r²SCAN+rVV10 predicts that La<sub>4</sub>GeBi<sub>2</sub> (I-42d, No. 122) has a unit cell volume of 910.3 Å³, a number of atoms in the cell of 28 and a volume per atom of 32.51 Å³.
LDA predicts that InGaSb2 (P3m1) has a volume of the unit cell of 121.3 Å³ and a number of atoms in the cell of 4.